Simulation summary

Calculations on an aluminum-for-tin substitution in NiAs-type SnCu (1 in 16) with HSE06 yield a density of states within about 0.4 eV of the Fermi level of 0.246 states/eV per atom. Calculations on Ni<sub>10</sub>AlGaAs<sub>2</sub> (I4/mmm, no. 139) with HSEsol yield a density of states within about 0.4 eV of the Fermi level of 0.141 states/eV per atom. Calculations on CaIn<sub>2</sub>Si<sub>2</sub> (C2/m, no. 12) with HSE06 yield a density of states within about 0.4 eV of the Fermi level of 0.093 states/eV per atom. With HSE06, we obtain for Ni<sub>2</sub>Cu<sub>2</sub>Al<sub>3</sub> (I4mm, no. 107) a density of states within about 0.4 eV of the Fermi level of 0.250 states/eV per atom. With HSE06, we obtain for BaSrIrAl (Cm, no. 8) a density of states within about 0.4 eV of the Fermi level of 0.645 states/eV per atom. Calculations on a molybdenum-for-hafnium substitution in Hf<sub>2</sub>Ni<sub>9</sub>As (P4/mmm, no. 123) (1 in 8) with N12 yield a density of states within about 0.4 eV of the Fermi level of 0.534 states/eV per atom. Calculations on Pt8GaGe2 (Immm) with r²SCAN yield a density of states within about 0.4 eV of the Fermi level of 0.417 states/eV per atom. With AM05, we obtain for Ba<sub>4</sub>NiBiO<sub>8</sub> (Cmmm, no. 65) (+3% uniaxial strain along [001]) a density of states within about 0.4 eV of the Fermi level of 0.394 states/eV per atom. With HISS, we obtain for a neutral La vacancy in LaPt3Al2 (Cmcm) (24-atom cell) a density of states within about 0.4 eV of the Fermi level of 0.302 states/eV per atom. Calculations on Nb substituting for Mo in VMo2CrN4 (P-6m2) (1 in 8) with r²SCAN yield a density of states within about 0.4 eV of the Fermi level of 0.456 states/eV per atom. Calculations on a strontium-for-lanthanum substitution (6-fold site) in La<sub>3</sub>Al<sub>2</sub> (P4/mbm, no. 127) (1 in 18) with PBEsol yield a density of states within about 0.4 eV of the Fermi level of 1.284 states/eV per atom. Calculations on ZnMoN<sub>2</sub> (P-6m2, no. 187) with PBEsol yield a density of states within about 0.4 eV of the Fermi level of 0.366 states/eV per atom and an energy relative to the P63/mmc order of 311.4 meV/atom. With LDA (VWN), we obtain for TaNi2 (I4/mmm) a density of states within about 0.4 eV of the Fermi level of 0.498 states/eV per atom. With LDA, we obtain for ZrFe<sub>4</sub>Si<sub>2</sub> (P4<sub>2</sub>/mnm, no. 136) a density of states within about 0.4 eV of the Fermi level of 0.940 states/eV per atom, a spin polarisation near the Fermi level of 0.46 % and a largest spin moment on one atom of 0.987 μB. With MS1, we obtain for a vanadium-for-tantalum substitution in Hf<sub>2</sub>TaS<sub>4</sub>Te<sub>2</sub> (P3m1, no. 156) (1 in 4) a density of states within about 0.4 eV of the Fermi level of 0.385 states/eV per atom, a net spin moment of the cell of 0.006 μB and a largest spin moment on one atom of 0.001 μB. Calculations on Sc2BiTe (C2/m) with r²SCAN yield a density of states within about 0.4 eV of the Fermi level of 0.596 states/eV per atom.